| crystal | symmetry | case | functional | remark | result | experimental value |
|---|---|---|---|---|---|---|
| Ruddlesden-Popper Ba2SnO4 | I4/mmm | - | DFT (r2SCAN) | - | mass density 6.60 g/cm^3; energy above the convex hull of competing phases -30 meV atom⁻¹; cohesive energy (E$_{coh}$) 5.28 eV/atom | Ba2SnO4 (I4/mmm): density 6.4 g/cm³ (nanostructure, experimental, nanocrystalline powder, hydrostatic in toluene) |
| cubic Zr$_2$CN | Fd$\bar{3}$m | - | DFT (r2SCAN) | - | mass density 6.88 g/cm^3; energy above the convex hull of competing phases 8 meV atom⁻¹; cohesive energy (E$_{coh}$) 7.47 eV/atom; density of states at the Fermi level 0.25 per eV per atom | - |
| rhombohedral BiScF$_6$ | R$\bar{3}$ | - | DFT (PBEsol) | doubtful | electron effective mass m* 1.02 m_0 | - |
| monoclinic Rb$_2$ThSe$_3$ | C2/m | - | r2SCAN+rVV10 | - | formation energy from the elements -1.8 eV/atom | - |
| Sr2PtCu | P21/m | - | DFT (r2SCAN) | - | theoretical energy band gap 0.0 eV | - |
| trigonal CaPbLaOF$_5$ | P3m1 | ion: Mn2+ | r2SCAN+U, scaled to measurement | - | photoluminescence (PL) emission energy of divalent manganese from r2SCAN with a Hubbard U correction 2.37 eV | - |
| interface of Si$_{1-x}$Ge$_x$ (x = 0.6875) with Si (substrate: Si$_{0.25}$Ge$_{0.75}$(001)) | - | - | HSE06 + spin-orbit coupling | - | band offset CBM(Si) − CBM(Si$_{0.3125}$Ge$_{0.6875}$) -0.625 eV; band offset VBM(Si$_{0.3125}$Ge$_{0.6875}$) − VBM(Si) 0.350 eV; theoretical band gap of Si$_{0.3125}$Ge$_{0.6875}$ 0.902 eV; theoretical band gap of Si 0.627 eV | - |
| H-LaBO3 | P21/m | Cl on O's site, site 2e at 0.83 0.25 0.88 | r2SCAN with HSE06 band edges | - | FWHM at 300 K of the luminescence from hole capture by a centre of charge 0 1.04 eV | - |
| hexagonal BaPb$_3$O$_4$ | P$\bar{6}$2c | - | DFT (r2SCAN) | - | electron effective mass m* 0.37 m_0 | - |
| FeV2O6 | C2/m | - | r2SCAN+U | without LO-TO splitting | highest phonon wavenumber at q = 0 (without LO–TO splitting) 926 1/cm | - |
| monoclinic Ba$_2$Ag$_2$HfSe$_5$ | C2/m | - | G₀W₀@r2SCAN (with r2SCAN's spin-orbit coupling added) | - | theoretical smallest direct gap from G0W0 with spin-orbit coupling 1.52 eV; theoretical offset of the smallest direct gap above the band gap in G0W0 with SOC 0.36 eV | - |
| orthorhombic bismuth(III) oxide (Bi$_2$O$_3$) | Ama2 | spin-paired calculation | DFT (r2SCAN) | - | mass density 7.71 g/cm^3; cohesive energy (E$_{coh}$) 3.82 eV/atom | Bi2O3 (P21/c): cohesive energy 1735.6 kJ/mol (298 K, enthalpy of atomisation at 298.15 K); Bi2O3 (α (bismite), P21/c): density 9.371 g/cm³ (X-ray) |
| LaYCu2Ga6 | Amm2 | - | DFT (r2SCAN) | - | lowest optical-branch frequency at the BZ center (negative for an imaginary mode) 73.47 1/cm | - |
| tetragonal CaAu$_2$F$_8$ | I422 | - | DFT (r2SCAN) | - | stiffness matrix element C$_{11}$ 51.4 GPa; stiffness matrix element C$_{12}$ 31.4 GPa; stiffness matrix element C$_{13}$ 30.2 GPa; stiffness matrix element C$_{33}$ 73.5 GPa; stiffness matrix element C$_{44}$ 22.4 GPa; stiffness matrix element C$_{66}$ 23.0 GPa | - |
| tetragonal Hf$_3$Ge$_2$(110)/cubic LiI(110) interface | - | - | r2SCAN+rVV10 | - | minimum interfacial distance 2.56 angstrom; interface dipole potential 1.12 eV | - |
| orthorhombic Ba$_3$ZnGa | Amm2 | - | rev-vdW-DF2 | - | mass density 4.68 g/cm^3; energy above the convex hull of competing phases 47 meV atom⁻¹; density of states at the Fermi level 0.87 per eV per atom | - |
| cubic Mg$_3$BiN | Pm$\bar{3}$m | negative charge carriers (e⁻) | r2SCAN + spin-orbit coupling | The undoped crystal's own electrons and holes change the coefficient by 10 μV/K or more up to 10¹⁸ per cm³ at 900 K, and the second set's often at heavier doping and lower temperature too. Those values hang on the gap, and on giving electrons and holes the same relaxation time. r2SCAN usually makes a gap too narrow. HSE06 gives these bands a gap of 0.80 eV | 900 K Seebeck coefficient when doped to 1e+18 carriers per cubic centimeter -396 μV K⁻¹; 900 K Seebeck coefficient when doped to 1e+19 carriers per cubic centimeter -363 μV K⁻¹; 900 K Seebeck coefficient when doped to 1e+20 carriers per cubic centimeter -189 μV K⁻¹; 900 K Seebeck coefficient when doped to 1e+21 carriers per cubic centimeter -83 μV K⁻¹ | - |
| monoclinic V$_4$Pt | C2/m | - | MACE-MPA-0 (machine-learned potential) | without LO-TO splitting | highest phonon wavenumber at q = 0 (without LO–TO splitting) 262 1/cm | - |
| monoclinic Sr$_8$MgZn$_2$ | C2/m | - | DFT (r2SCAN) | - | volume scaling exponent of the magnetic moment 0.84; incompressibility K 15.7 GPa | - |
| scheelite-type ZrGeO$_4$(001)/orthorhombic ScAlO$_3$(100) interface | - | - | r2SCAN+rVV10 | - | ideal work of separation (W$_{sep}$) 1.56 J m-2; minimum interfacial distance 1.92 angstrom; interface dipole potential 0.14 eV | - |
| K7TaO6 | R3 | - | DFT (r2SCAN) | without LO-TO splitting | highest phonon wavenumber at q = 0 (without LO–TO splitting) 634 1/cm | - |
| rhombohedral TmCuZnS$_3$ | R3m | - | hybrid DFT (HSE06) | 4f levels left out | theoretical minimum vertical gap between the valence and conduction bands 3.04 eV; theoretical band gap with SOC 2.20 eV | - |
| monoclinic CaCr$_2$Se$_4$ | P2/m | - | hybrid DFT (HSE06) | - | theoretical minimum vertical gap between the valence and conduction bands 1.67 eV; theoretical band gap with SOC 0.92 eV | - |
| rhombohedral Sc$_4$CoCu$_2$Al | R$\bar{3}$m | - | DFT (r2SCAN) | - | volume scaling exponent of the magnetic moment 2.83; incompressibility K 88.4 GPa | - |